Simulation summary

When neutral Ge_Ga in monoclinic Sc2Ga2GeO8 [C2/m] (26-atom host supercell, chemical potentials taken from the elemental phases) is calculated with PBEsol, the defect formation energy is 2.28 eV.